DFT results

formula & symmetry & method & remark & calculated energy band gap [eV] \\
\hline
PaSr₂H₈ & No. 71 & HSE06 & - & 1.10 \\
Lu₄S₃O₄ & No. 38 & HSE06 & - & 2.99 \\
BiPd₁₂Sc₃ & No. 123 & r2SCAN & - & 0.00 \\
LaNd3O6 & R-3 & r2SCAN & 4f levels left out & 4.05 \\